DFT results

Sn5(PO4)6 in R3 by r2SCAN => volume of the conventional unit cell (hexagonal axes) 1410 Å³, number of atoms in the cell 105, volume per atom 13.43 Å³
SnPd2Ti2 in Cmcm, #63 by r2SCAN => conventional cell volume 332.4 Å³, number of formula units Z 4
Fe2BiTiO6 in R3, #146 by SevenNet-l3i5 (machine-learned potential) (remark: not the ground state) => unit cell volume (hexagonal axes) 365.8 Å³, number of atoms in the cell 30, volume per atom 12.19 Å³
ZrHfO in P3m1, #156 by LDA => cell volume V (3 atoms) 44.83 Å³, volume per atom 14.94 Å³
Mo2Ni2Si3Ge in P4mm, #99 by MACE-MPA-0 (machine-learned potential) => conventional cell volume 105.1 Å³, number of formula units Z 1
Zr2SiN4 in Fd-3m, #227 by r2SCAN => unit-cell volume 661.7 Å³, number of atoms in the cell 56, volume per atom 11.82 Å³
MgZnSe2 in P3m1 by PBEsol => unit cell volume 97.02 Å³, number of atoms in the cell 4
ScMnCa2O6 in P21/c, #14 by r2SCAN+U => unit cell volume 227.6 Å³, number of atoms in the cell 20, volume per atom 11.38 Å³
Cu2SrGeTe4 in I-42m, #121 by PBEsol => unit cell volume (Z = 2) 448.4 Å³, volume per atom 28.02 Å³
GeSi2N4 in P21/m, #11 by GFN1-xTB (tight binding) => unit cell volume (14 atoms) 165.7 Å³
Al4Au2LaSi in P4/nmm, #129 by r2SCAN => cell volume 307.0 Å³, number of formula units Z 2
Al3In2N3P2 in R3m, #160 by optPBE-vdW => volume of the conventional unit cell (hexagonal axes, 30 atoms) 494.0 Å³
zinc blende GaP in F-43m, #216 by r2SCAN => unit cell volume 162.0 Å³, number of atoms in the cell 8, volume per atom 20.25 Å³
Pb2SnSiGe4 in Amm2, #38 by PBE => cell volume (16 atoms) 470.6 Å³, volume per atom 29.41 Å³
PdCa2O4 in Fd-3m, #227 by PBEsol => volume of the conventional unit cell 785.6 Å³, number of formula units Z 8, volume per atom 14.03 Å³
CuFe2GeC2O4F12 in Pmna by r2SCAN+rVV10 => volume of the unit cell 562.8 Å³, number of atoms in the cell 44
Mg in Im-3m, #229 by PBEsol => conventional cell volume (2 atoms) 45.07 Å³
antiperovskite SnSr3O by r2SCAN+SOC => conventional cell volume 136.2 Å³, number of formula units Z 1, volume per atom 27.23 Å³
Os3H in R-3c, #167 by r2SCAN => unit-cell volume (hexagonal axes) 265.0 Å³, number of atoms in the cell 24, volume per atom 11.04 Å³
Ru7Mo in P-6m2, #187 by PET-MAD-S 1.6 (machine-learned potential) => conventional cell volume (Z = 1) 110.2 Å³, volume per atom 13.78 Å³
GaFeCoO4 in Imma, #74 by r2SCAN+U => unit-cell volume (Z = 4) 293.2 Å³, volume per atom 10.47 Å³
TeSe5 in C2 by vdW-DF-cx (remark: doubtful: it relaxed to a cell whose proportions differ from the given one's by over 8%) => volume of the unit cell 318.9 Å³, number of atoms in the cell 12, volume per atom 26.57 Å³
Pd2PtCo3O6 in C2/m by LDA => volume of the unit cell (24 atoms) 234.9 Å³
InCuNb in I4mm, #107 by r2SCAN => unit-cell volume 100.6 Å³, number of formula units Z 2, volume per atom 16.77 Å³
K3Cu3P2 in R-3m by HSE06 => volume of the conventional unit cell (hexagonal axes, Z = 3) 573.5 Å³
A15 Ta3Ge by PET-OMAD-S (machine-learned potential) => conventional cell volume 133.7 Å³, number of formula units Z 2, volume per atom 16.71 Å³
Li4SiGeS6 in P1, #1 by AM05 => unit-cell volume 240.8 Å³, number of formula units Z 1, volume per atom 20.07 Å³
HfSc2BaO6 in P4/mmm, #123 by PBEsol => volume of the unit cell 126.8 Å³, number of formula units Z 1
CoCuAl in I4mm by PBEsol => cell volume 69.19 Å³, number of formula units Z 2
Zr3C2 in P-3m1 by HSE06 => conventional cell volume 77.72 Å³, number of atoms in the cell 5
AlIrRuTi in P4mm, #99 by PBE => cell volume V 56.91 Å³, number of atoms in the cell 4
CuAg3 in P4/nmm, #129 by EAM (force field) => cell volume (Z = 2) 125.9 Å³